Q: What does r2SCAN give for Mn<sub>2</sub>Pb (space group I4/mmm, tetragonal)?
A: The mass per unit volume is 8.69 g/cm^3, the E<sub>coh</sub> per atom is 2.90 eV per atom and the density of states at the Fermi level is 0.384 per eV per atom.

Task: estimate the r2SCAN result for Zr<sub>2</sub>Mn<sub>3</sub>Ni (space group P6<sub>3</sub>/mmc, hexagonal).
Answer: mass per unit volume 6.97 g/cm^3, energy above the convex hull of competing phases 7 meV per atom, E<sub>coh</sub> per atom 4.53 eV per atom and density of states at the Fermi level 0.79 per eV per atom

Task: estimate the PBEsol result for BeCd<sub>2</sub>S<sub>2</sub>Se (space group I4mm, tetragonal).
Answer: mass per unit volume 5.599 g/cm^3, ⟨d<sub>NN</sub>⟩ 2.413 Å, a-axis lattice constant 3.803 Å, length of lattice vector c 15.46 Å and mean distance between the beryllium site and the 6 closest atoms 2.571 Å

Q: What does r2SCAN+D4 give for beta-krypton difluoride?
A: The mass per unit volume is 3.40 g/cm^3 and the energy above the convex hull of competing phases is 13 meV per atom.
Experiment gives KrF2 (solid) a density of 3.24 g/cm³.

Q: What does r2SCAN+U give for Bi<sub>2</sub>FeO<sub>5</sub> (space group P42<sub>1</sub>2, tetragonal)?
A: The mass per unit volume is 8.82 g/cm^3, the energy above the convex hull of competing phases is 132 meV per atom and the density of states at the Fermi level is 0.16 per eV per atom.

Task: estimate the r2SCAN+rVV10 result for a-(Y<sub>2</sub>O<sub>3</sub>)<sub>0.637</sub>(Al<sub>2</sub>O<sub>3</sub>)<sub>0.133</sub>(HfO<sub>2</sub>)<sub>0.23</sub> (remark: a learned potential made the glass).
Answer: dens. 5.60 g/cm^3

Task: estimate the r2SCAN result for Cu<sub>4</sub>Si (space group P2<sub>1</sub>3, cubic).
Answer: mass per unit volume 8.01 g/cm^3, energy above the convex hull of competing phases -8 meV per atom and density of states at the Fermi level 0.26 per eV per atom
Measurements on Cu4Si (phase not stated) find a density of 7.53 g/cm³.

Q: What does r2SCAN give for La<sub>2</sub>Mn<sub>4</sub>Al<sub>3</sub>GaC<sub>2</sub> (space group I4mm, tetragonal)?
A: The mass per unit volume is 5.700 g/cm^3, the ⟨d<sub>NN</sub>⟩ is 2.370 Å, the a-axis lattice constant is 5.825 Å, the length of lattice vector c is 11.54 Å, the mean separation ⟨d⟩ between aluminum and its 4 closest neighbors is 2.580 Å and the mean separation ⟨d⟩ between gallium and its 4 closest neighbors is 2.576 Å.

Q: What does r2SCAN+rVV10 give for a-(B<sub>2</sub>O<sub>3</sub>)<sub>0.258</sub>(SiO<sub>2</sub>)<sub>0.503</sub>(TiO<sub>2</sub>)<sub>0.239</sub> (remark: a learned potential made the glass)?
A: The dens. is 2.35 g/cm^3.

Q: What does r2SCAN give for Ba<sub>2</sub>MgTe<sub>3</sub> (space group Pnma, orthorhombic)?
A: The mass per unit volume is 4.97 g/cm^3, the energy above the convex hull of competing phases is 6 meV per atom and the E<sub>coh</sub> per atom is 3.86 eV per atom.

Task: estimate the r2SCAN result for CuBeSe2 (space group I-42d).
Answer: mass per unit volume 5.12 g/cm^3, energy above the convex hull of competing phases 72 meV per atom, E<sub>coh</sub> per atom 3.69 eV per atom and density of states at the Fermi level 0.69 per eV per atom

Q: What does r2SCAN+rVV10 give for zincblende gallium bismuthide (space group F-43m, cubic)?
A: The mass per unit volume is 7.34 g/cm^3, the energy above the convex hull of competing phases is 5 meV per atom, the E<sub>coh</sub> per atom is 2.78 eV per atom and the density of states at the Fermi level is 0.05 per eV per atom.